First-principles data

Task: estimate the r²SCAN result for the (001) surface of BaSi2O5 (C2/c) (ending in half a plane of Ba over O).
Answer: energy of occupied surface states above the valence band maximum 0.39 eV, onset of empty surface states below the bulk CB edge 0.97 eV and scalar surface stress ½ Tr f (positive if tensile) -0.3 N/m

Q: What does r²SCAN give for the (110) surface plane of half-Heusler RhHfSb (No. 216) (RhHfSb-terminated, with RhHfSb beneath)?
A: The energy of occupied surface states above the valence band maximum is 0.18 eV, the onset of empty surface states below the bulk CB edge is 0.80 eV and the scalar surface stress ½ Tr f (positive if tensile) is 1.7 N/m.